Computed values

With r²SCAN+U+rVV10, we obtain for monoclinic HgMnWBr7 [C2/m] a volume of the unit cell (Z = 4) of 1214 Å³. Calculations on hexagonal MoRu2 [P6_3/mmc] with r²SCAN yield a unit cell volume (Z = 2) of 85.12 Å³. Calculations on triclinic Sn7PbO12 [P1] with PBEsol yield a volume of the conventional unit cell (20 atoms) of 284.8 Å³. Calculations on Pd3Ag4 [Immm] with r²SCAN yield a volume of the conventional unit cell of 226.5 Å³ and a number of atoms in the cell of 14. With LDA, we obtain for MgAg2GeSe4 [I-42m] a unit cell volume (Z = 2) of 391.3 Å³. Calculations on SrBiSb [P21/m] with r²SCAN yield a unit cell volume of 200.9 Å³ and a number of formula units Z of 2. With r²SCAN+rVV10, we obtain for cubic HfZr3Co4Ni4Zn4 [P-43m] a volume of the unit cell of 214.7 Å³ and a number of atoms in the cell of 16. With HSE06, we obtain for orthorhombic WIn2SbO8 [Cmmm] a volume of the conventional unit cell of 294.7 Å³, a number of atoms in the cell of 24 and a volume per atom of 12.28 Å³. Calculations on MgMoTeO6 [P312] with SevenNet-l3i5 (machine-learned potential) yield a unit cell volume (Z = 1) of 108.5 Å³. With PBE, we obtain for cubic Mg4Ag3Au [Im-3m] a cell volume V (Z = 2) of 293.6 Å³. Calculations on hexagonal Mn3Ge with r²SCAN yield a unit cell volume of 109.3 Å³ and a number of formula units Z of 2. With r²SCAN+rVV10, we obtain for sulvanite-type Cu3TaTe4 a volume of the unit cell (Z = 1) of 205.6 Å³ and a volume per atom of 25.70 Å³. With PBEsol, we obtain for monoclinic La6PSb5 [C2/m] a unit cell volume (24 atoms) of 776.2 Å³. With r²SCAN, we obtain for monoclinic Cd3SSe2 [Cm] a unit cell volume (Z = 2) of 331.9 Å³. Calculations on 211 MAX phase Ti2AlC with revPBE yield a unit cell volume of 113.6 Å³ and a number of atoms in the cell of 8. With r²SCAN+SOC, we obtain for hexagonal AuAg4In3 [P-6m2] a unit cell volume (Z = 1) of 161.9 Å³ and a volume per atom of 20.23 Å³. With PBE, we obtain for rocksalt TiN [Fm-3m] a unit cell volume of 76.83 Å³ and a number of atoms in the cell of 8. Calculations on trigonal Eu2Au12As6P [P-3] with PBE+U yield a unit cell volume of 437.9 Å³ and a number of atoms in the cell of 21. With r²SCAN, we obtain for monoclinic ordered Hf0.5Zr0.5Se2 [Pc] a unit cell volume (12 atoms) of 276.8 Å³. Calculations on hexagonal CaPdO3 [P6_3mc] with r²SCAN yield a volume of the unit cell (10 atoms) of 134.3 Å³ and a volume per atom of 13.43 Å³. Calculations on cubic NaEuTl2 [Fm-3m] with r²SCAN yield a unit cell volume (Z = 4) of 454.2 Å³. Calculations on moncheite (PtTe2) with r²SCAN+rVV10 yield a volume of the unit cell of 74.99 Å³ and a number of atoms in the cell of 3. With revTPSS, we obtain for tetragonal LaRhSn3 [I4mm] a unit cell volume of 245.3 Å³, a number of atoms in the cell of 10 and a volume per atom of 24.53 Å³. Calculations on tetragonal GeO2 [I-4] with r²SCAN yield a cell volume V (30 atoms) of 678.0 Å³. With PET-MAD-S 1.6 (machine-learned potential), we obtain for orthorhombic Li2CdCl2Br2 [Cmmm] a cell volume V of 316.6 Å³, a number of atoms in the cell of 14 and a volume per atom of 22.61 Å³. With r²SCAN, we obtain for rhombohedral Mg2CdHg4S7 [R3m] a volume of the unit cell (hexagonal axes, 42 atoms) of 1048 Å³ and a volume per atom of 24.96 Å³. With r²SCAN, we obtain for rocksalt KF a unit cell volume (Z = 4) of 149.4 Å³. With PBEsol, we obtain for tetragonal MgZnTe2 [P-4m2] a cell volume of 122.0 Å³, a number of formula units Z of 1 and a volume per atom of 30.49 Å³. Calculations on tetragonal SrAlBi2 [P4/mmm] with PBEsol yield a volume of the conventional unit cell of 113.3 Å³ and a number of atoms in the cell of 4. With r²SCAN, we obtain for NdW2O7 [I4/mmm] a conventional cell volume of 247.2 Å³, a number of atoms in the cell of 20 and a volume per atom of 12.36 Å³. Calculations on BeIF [P21/c] with r²SCAN+rVV10 yield a unit cell volume (Z = 4) of 273.7 Å³. With PBEsol, we obtain for monoclinic La2Al2SeS3 [Pm] a volume of the unit cell of 171.1 Å³ and a number of formula units Z of 1.